Simulation summary

DFT-r2SCAN gives La4AgAl3 in P4/mmm a field gradient Vzz (Ag) of -1.07 ×10²¹ V/m² and a field gradient's asymmetry (Ag) of 0.00.
DFT-r2SCAN gives LaMg4Ir in Pmma a field gradient Vzz (La) of -4.95 ×10²¹ V/m², a quadrupole coupling size (La) of 24.7 MHz and a highest NQR line (La) of 5.27 MHz.
DFT-r2SCAN gives BaPdGaGe2 in I-4m2 a field gradient Vzz (Ba) of 0.45 ×10²¹ V/m², a field gradient's asymmetry (Ba) of 0.00, a quadrupole coupling size (Ba) of 2.55 MHz, a highest NQR line (Ba) of 1.27 MHz, a field gradient Vzz (Pd) of -2.77 ×10²¹ V/m² and a field gradient's asymmetry (Pd) of 0.00.
DFT-r2SCAN predicts that Ti3PtC in R-3c has a field gradient Vzz (Ti) of -8.86 ×10²¹ V/m², a field gradient's asymmetry (Ti) of 0.15, a quadrupole coupling size (Ti) of 52.9 MHz, a highest NQR line (Ti) of 11.3 MHz, a field gradient Vzz (C) of 0.23 ×10²¹ V/m² and a field gradient's asymmetry (C) of 0.00.
DFT-r2SCAN predicts that PbSbO2At in Cmcm has a field gradient Vzz (O) of -4.52 ×10²¹ V/m², a field gradient's asymmetry (O) of 0.98, a quadrupole coupling size (O) of 2.80 MHz, a highest NQR line (O) of 0.742 MHz, a field gradient Vzz (At) of 28.4 ×10²¹ V/m² and a field gradient's asymmetry (At) of 0.56.
DFT-r2SCAN gives Hf4GaC2Te in P-6m2 a field gradient Vzz (Ga) of -17.5 ×10²¹ V/m², a field gradient's asymmetry (Ga) of 0.00, a quadrupole coupling size (Ga) of 72.5 MHz, a highest NQR line (Ga) of 36.3 MHz, a field gradient Vzz (C) of 0.16 ×10²¹ V/m² and a field gradient's asymmetry (C) of 0.00.
r2SCAN+rVV10 gives C10H8Cl2CuN2 in P-1 a field gradient Vzz (Cu) of -9.80 ×10²¹ V/m², a field gradient's asymmetry (Cu) of 0.05, a quadrupole coupling size (Cu) of 52.1 MHz and a highest NQR line (Cu) of 26.1 MHz.
DFT-r2SCAN gives Zr4ON in C2/c a field gradient Vzz (O) of 0.84 ×10²¹ V/m², a field gradient's asymmetry (O) of 0.57, a quadrupole coupling size (O) of 0.519 MHz, a highest NQR line (O) of 0.148 MHz, a field gradient Vzz (N) of -0.91 ×10²¹ V/m² and a field gradient's asymmetry (N) of 0.40.
DFT-r2SCAN gives Sr2Ag3ZnGe4 in P-4m2 a field gradient Vzz (Sr) of 2.55 ×10²¹ V/m², a field gradient's asymmetry (Sr) of 0.28, a quadrupole coupling size (Sr) of 18.8 MHz, a highest NQR line (Sr) of 3.11 MHz, a field gradient Vzz (Zn) of -1.34 ×10²¹ V/m² and a field gradient's asymmetry (Zn) of 0.00.
DFT-r2SCAN gives PbBiO2I in Cmcm a field gradient Vzz (Pb) of -4.73 ×10²¹ V/m², a field gradient's asymmetry (Pb) of 0.60, a field gradient Vzz (Bi) of -28.4 ×10²¹ V/m², a field gradient's asymmetry (Bi) of 0.26, a quadrupole coupling size (Bi) of 290 MHz and a highest NQR line (Bi) of 48.1 MHz.
DFT-r2SCAN predicts that BaIrGe in P213 has a field gradient Vzz (Ba) of -3.11 ×10²¹ V/m², a field gradient's asymmetry (Ba) of 0.00, a quadrupole coupling size (Ba) of 17.7 MHz, a highest NQR line (Ba) of 8.87 MHz, a field gradient Vzz (Ge) of 12.5 ×10²¹ V/m² and a field gradient's asymmetry (Ge) of 0.00.
DFT-r2SCAN predicts that Sr2MnReN4 in Pmmn has a field gradient Vzz (Sr) of 6.69 ×10²¹ V/m², a field gradient's asymmetry (Sr) of 0.91, a quadrupole coupling size (Sr) of 49.3 MHz, a highest NQR line (Sr) of 7.64 MHz, a field gradient Vzz (Mn) of -1.21 ×10²¹ V/m² and a field gradient's asymmetry (Mn) of 0.78.
r2SCAN+U predicts that CaCuMg14O16 in Pmmm has a field gradient Vzz (Ca) of -5.01 ×10²¹ V/m², a field gradient's asymmetry (Ca) of 0.47, a quadrupole coupling size (Ca) of 4.94 MHz, a highest NQR line (Ca) of 1.03 MHz, a field gradient Vzz (Cu) of 19.2 ×10²¹ V/m² and a field gradient's asymmetry (Cu) of 0.67.
DFT-r2SCAN predicts that VCr6Mn2 in C2/m has a field gradient Vzz (V) of 2.24 ×10²¹ V/m², a field gradient's asymmetry (V) of 0.10, a quadrupole coupling size (V) of 2.82 MHz, a highest NQR line (V) of 0.604 MHz, a field gradient Vzz (Mn) of -1.01 ×10²¹ V/m² and a field gradient's asymmetry (Mn) of 0.44.
DFT-r2SCAN predicts that Ca5AuZn2 in I4/mcm has a field gradient Vzz (Zn) of -3.19 ×10²¹ V/m², a field gradient's asymmetry (Zn) of 0.70, a quadrupole coupling size (Zn) of 9.41 MHz and a highest NQR line (Zn) of 2.62 MHz.
DFT-r2SCAN gives LaCoC2 in Amm2 a field gradient Vzz (La) of -13.0 ×10²¹ V/m², a field gradient's asymmetry (La) of 0.14, a quadrupole coupling size (La) of 64.7 MHz, a highest NQR line (La) of 13.8 MHz, a field gradient Vzz (Co) of 10.6 ×10²¹ V/m² and a field gradient's asymmetry (Co) of 0.28.
r2SCAN+rVV10 predicts that C12H12Dy2N2O16 in P-1 has a field gradient Vzz (N) of -7.93 ×10²¹ V/m², a field gradient's asymmetry (N) of 0.07, a quadrupole coupling size (N) of 3.92 MHz and a highest NQR line (N) of 3.01 MHz.
DFT-r2SCAN predicts that La6CoNiSn2 in I4/mmm has a field gradient Vzz (Co) of -13.0 ×10²¹ V/m², a field gradient's asymmetry (Co) of 0.00, a quadrupole coupling size (Co) of 132 MHz, a highest NQR line (Co) of 28.2 MHz, a field gradient Vzz (Ni) of 11.2 ×10²¹ V/m² and a field gradient's asymmetry (Ni) of 0.00.
DFT-r2SCAN gives YNiCu2Ga4 in R-3m a field gradient Vzz (Y) of 0.45 ×10²¹ V/m², a field gradient's asymmetry (Y) of 0.00, a field gradient Vzz (Ni) of -2.22 ×10²¹ V/m², a field gradient's asymmetry (Ni) of 0.00, a quadrupole coupling size (Ni) of 8.68 MHz and a highest NQR line (Ni) of 4.34 MHz.
r2SCAN+U predicts that KNiAsO4·H2O in Pmn2_1 has a field gradient Vzz (K) of -1.44 ×10²¹ V/m², a field gradient's asymmetry (K) of 0.38, a quadrupole coupling size (K) of 2.10 MHz, a highest NQR line (K) of 1.07 MHz, a field gradient Vzz (Ni) of -1.18 ×10²¹ V/m² and a field gradient's asymmetry (Ni) of 0.01.
DFT-r2SCAN gives Ta6VFe5 in Cmmm a field gradient Vzz (V) of -0.48 ×10²¹ V/m², a field gradient's asymmetry (V) of 0.84, a quadrupole coupling size (V) of 0.607 MHz and a highest NQR line (V) of 0.120 MHz.
r2SCAN+rVV10 gives Sr3SbN in P6_3/mmc a field gradient Vzz (Sr) of 5.90 ×10²¹ V/m², a field gradient's asymmetry (Sr) of 0.27, a quadrupole coupling size (Sr) of 43.5 MHz, a highest NQR line (Sr) of 7.21 MHz, a field gradient Vzz (Sb) of 7.17 ×10²¹ V/m² and a field gradient's asymmetry (Sb) of 0.00.
DFT-r2SCAN predicts that RhPtCu6 in P4/mmm has a field gradient Vzz (Rh) of -0.66 ×10²¹ V/m² and a field gradient's asymmetry (Rh) of 0.00.
r2SCAN+U predicts that gillespite (BaFeSi4O10) has a field gradient Vzz (Si) of -3.01 ×10²¹ V/m² and a field gradient's asymmetry (Si) of 0.23.